1. Sr2Cu2In (Immm): PET-OMAD-S (machine-learned potential) formation energy -0.18 eV per atom
2. BaHfB2O6 (R-3c), O_{i}: r²SCAN with HSE06 band edges (remark: further charges may be stable) (0/+) defect level above the top of the valence band 0.70 eV, donor ionization energy (0/+) 5.89 eV, (2-/0) defect level above the top of the valence band 2.17 eV, (2-/0) defect level below the bottom of the conduction band 4.43 eV
3. Zn7Ni4Y3 (C2/m): DFT-r2SCAN plasma energy ħω_p 3.61 eV, square root of the mean-square Fermi velocity 4.04 ×10⁵ m/s, ρλ 16.6 ×10⁻¹⁶ Ω m², minimum plasma frequency 2.79 eV, plasma frequency along the direction where it is highest 4.68 eV, resistivity × MFP along the best axis 10.4 ×10⁻¹⁶ Ω m²
4. Ga2Pt6La3 (Im-3m): DFT-r2SCAN Vzz at the La nucleus 17.1 ×10²¹ V/m², La-site field-gradient asymmetry parameter 0.00, abs(CQ) for La 85.0 MHz, highest NQR transition frequency for La 18.2 MHz, Vzz at the Ga nucleus 8.12 ×10²¹ V/m², Ga-site field-gradient asymmetry parameter 0.00
5. Ag2LiCl6 (P21/c): r²SCAN+rVV10 theoretical VBM–CBM gap 0.00 eV
6. RhCoVGe (I-4m2): DFT-r2SCAN ρλ along the worst axis 26.0 ×10⁻¹⁶ Ω m², transport spin polarization Pt 27 %
7. ZrSeS2 (P21/m): r²SCAN+rVV10 hole effective mass along the b axis 0.19 mₑ, hole effective mass mh* at 4° from [100] 1.9 mₑ, valence-band hole effective mass at an angle of 4° to the reciprocal axis c* 5.2 mₑ
8. CuAg2NiO4 (P2/m), +1% biaxial (001) strain at constant perpendicular cell length: DFT-r2SCAN net magnetization 0.33 Bohr magnetons per atom
9. Al2BNP2 (Cm): MS0 (remark: doubtful) electron band mass 0.32 mₑ
10. LaAlPb (I41md): DFT (LDA) formation energy -0.38 eV per atom
11. TlCs2Sb2Cl9 (P-3m1): r²SCAN+rVV10 average volume per atom 31.2 A^3/atom
12. Ag3Si (Cmmm): BEEF-vdW θD from elastic constants 194.3 K